Calculated properties

| Compound | Symmetry | Method | Result |
|---|---|---|---|
| In9SnTe6 | I4/m | r2SCAN+rVV10 | electrons per atom (filled shells, In 5s) 1.6; band centre from the Fermi level (filled shells, In 5s) -4.12 eV; electrons per atom (filled shells, In 5p) 1.4; electrons per atom (filled shells, Sn 5s) 1.8; band centre from the Fermi level (filled shells, Sn 5s) -6.16 eV; electrons per atom (filled shells, Sn 5p) 1.9 |
| Tl2PbHgI6 | P1 | r2SCAN+rVV10 | electrons per atom (filled shells, Hg 5d) 10; band centre from the valence band top (filled shells, Hg 5d) -6.33 eV; electrons per atom (filled shells, I 5p) 5.3; band centre from the valence band top (filled shells, I 5p) -1.44 eV |